tetragonal ZrMoN (space group P4/nmm) by GGA-PBEsol => calculated density 8.45 g/cm3, formation energy with respect to competing phases 27 meV per atom, DOS at E_F 0.43 per eV per atom
monoclinic lithium zinc germanate (space group Pc) by r²SCAN => calculated E_g 3.85 eV
triclinic Cu₂ZnSnS₃Se (space group P1), uniaxial strain ∥ [010]: +1% by PET-OMAD-S+D3(BJ) (machine-learned potential) => lowest zone-center optical phonon frequency (negative if imaginary) 62.29 cm⁻¹
tetragonal BaCaTe₄ (space group P4/nbm), Sb substituting for Te by r²SCAN+rVV10 with HSE06 band edges => (0/-) acceptor level above the valence band 0.03 eV, (0/-) acceptor level below the conduction band 0.82 eV